Simulation summary

We ran r²SCAN on Sr3Pt4Ge2 (C2/m) and found that its V/N is 23.3 A^3/atom. When Ba2CaRh (Immm) is calculated with r²SCAN+rVV10, the plasma frequency is 2.37 eV, the RMS Fermi velocity is 3.62 ×10⁵ m/s, the interconnect figure of merit ρλ is 34.6 ×10⁻¹⁶ Ω m², the smallest principal plasma frequency is 2.14 eV, the ωp,max is 2.53 eV and the ρ0λ along the best axis is 31.6 ×10⁻¹⁶ Ω m².